Calculated properties

With r2SCAN meta-GGA, we obtain for Cu2ZnSiSe4 [Pmn21] a hole Fröhlich mass of 0.74 m0 and an electron Fröhlich mass of 0.14 m0.

Calculations on ceria (CeO₂) with r2SCAN meta-GGA yield a hole Fröhlich mass of 1.5 m0 and an electron Fröhlich mass of 5.6 m0.